DFT results

Y40O60 glass, Si_O, mean over sites by DFT-HSE06 (remark: this method failed its lab check; a learned potential made the glass) => transition level ε(-/2-) measured from the VBM 4.03 eV, transition level ε(-/2-) measured down from the CBM 1.17 eV, transition level ε(2+/0) measured from the VBM 3.51 eV, transition level ε(2+/0) measured down from the CBM 1.69 eV, transition level ε(0/2-) measured from the VBM 4.12 eV, transition level ε(0/2-) measured down from the CBM 1.07 eV
Al1 Ge3 Ni4 Sr2 in P-4m2 by DFT-r2SCAN => real dielectric function ε1(633 nm) -7.1, imaginary part of the relative permittivity at 633 nm 13
Al3 La2 Pd4 Zn1 in P-4m2 by DFT-r2SCAN => interband contribution to ε2 at 3 eV 6.1, interband contribution to ε2 at 5 eV 5.7
La2IrAuZn4 in Amm2 by DFT-r2SCAN => bare plasma frequency ωpl 3.47 eV, rms electron group velocity at EF 4.31 ×10⁵ m/s, product of electrical resistivity ρ and carrier mean free path λ 18.9 ×10⁻¹⁶ Ω m², ωp,min 2.85 eV, largest principal value of ωp 4.10 eV, ρ × λ (best axis) 14.6 ×10⁻¹⁶ Ω m²
Au2 La1 O4 in C2/c, at 300 K by DFT-r2SCAN => median free path of the heat carriers 47 nm, v_median of heat-carrying phonons 2.1 km s⁻¹, median relaxation time of heat-carrying phonons 21 ps
Fe6 Ge1 Zn1 in P4/mmm by DFT-PBEsol => bulk modulus B0 190 GPa
(001) K2NiF4-type Ba2ZrO4 surface by DFT-r2SCAN => specific surface energy 0.6 J m-2
Au1 La1 Se1 in P4/nmm by r²SCAN+rVV10 => intensity reflection coefficient at 450 nm 32 %, intensity reflection coefficient at 550 nm 27 %, intensity reflection coefficient at 633 nm 33 %, intensity reflection coefficient at 650 nm 36 %